{"formula": "LBO (lithium triborate)", "sg": "Pna2_1", "xc": "r²SCAN", "energy of the self-trapped electron level below the conduction band edge [eV]": 4.08, "E_ST (electron) [eV]": 1.62, "small electron polaron binding energy on a metal or metalloid site [eV]": 1.62}
{"formula": "Li7TaO6", "sg": "R3", "xc": "r²SCAN", "energy of the self-trapped electron level below the conduction band edge [eV]": 2.08, "E_ST (electron) [eV]": 0.88, "Ta-site electron polaron level below the conduction band edge [eV]": 2.08}